AlGaN2 in R3m by DFT (PBE) → unit cell volume (hexagonal axes) 137.3 Å³, number of formula units Z 3, volume per atom 11.44 Å³
AlBNSb in R3m by DFT (PBEsol) → unit cell volume (hexagonal axes, Z = 3) 173.2 Å³
CuSO4 in Pnma by r2SCAN meta-GGA → unit cell volume 272.6 Å³, number of atoms in the cell 24
RhZr2 in I4/mmm by r2SCAN meta-GGA → unit cell volume 115.6 Å³, number of atoms in the cell 6
MgAuCa2 in P4/mmm by DFT (PBEsol) → cell volume 101.5 Å³, number of formula units Z 1
ReSSe in P-6m2 by PBE+D3(BJ) → unit-cell volume 106.6 Å³, number of atoms in the cell 6, volume per atom 17.76 Å³
InLi2RhLa4 in R-3m by r2SCAN meta-GGA → volume of the conventional unit cell (hexagonal axes) 659.9 Å³, number of formula units Z 3, volume per atom 27.49 Å³
InIrFeTi in F-43m by SOGGA → cell volume 230.2 Å³, number of atoms in the cell 16
InB3N4 in P3m1 by DFT (PBE) → cell volume 64.51 Å³, number of formula units Z 1
GaAlPSb in R3m by DFT (PBEsol) → unit-cell volume (hexagonal axes, 12 atoms) 294.7 Å³, volume per atom 24.56 Å³
MgO in P63/m by PET-OMAD-S (machine-learned potential) → unit-cell volume 172.5 Å³, number of atoms in the cell 12, volume per atom 14.37 Å³
AlB2-type CaSi2 in P6/mmm by vdW-DF → cell volume (Z = 1) 64.81 Å³, volume per atom 21.60 Å³
Al38CdTiSb40 in P-4 by r2SCAN+rVV10 → cell volume (Z = 1) 2348 Å³
cubic cesium sodium iron chloride by B1WC → unit-cell volume (40 atoms) 1080 Å³
face-centered cubic palladium by DFT-LDA → cell volume V 56.84 Å³, number of atoms in the cell 4
calcite-type vanadium(III) borate in R-3c by MACE-MPA-0 (machine-learned potential) → unit cell volume (hexagonal axes, 30 atoms) 280.8 Å³, volume per atom 9.360 Å³